In7S10 in R32 | r2SCAN and r2SCAN+rVV10 | n_o 2.297 | n_c 2.392
MgCdSe2 in R3m | r2SCAN | n_o 2.288 | n_c 2.271